{"formula": "Sr3MnO5", "sg": "I4/mcm, no. 140", "xc": "r²SCAN+U", "remark": "has imaginary modes; without LO-TO splitting", "top zone-centre optical mode [cm-1]": 768}
{"formula": "Ga3Al2P2Sb3", "sg": "R3m, no. 160", "case": "+1% biaxial strain in the (0001) plane", "xc": "DFT (PBEsol)", "remark": "without LO-TO splitting", "top zone-centre optical mode [cm-1]": 369}
{"formula": "Ga2Al2N3As", "sg": "Cm, no. 8", "xc": "r2SCAN meta-GGA", "remark": "without LO-TO splitting", "top zone-centre optical mode [cm-1]": 664}
{"formula": "Pd4S", "sg": "P-42_1c, no. 114", "xc": "PET-OMat-S (machine-learned potential)", "remark": "without LO-TO splitting", "top zone-centre optical mode [cm-1]": 298}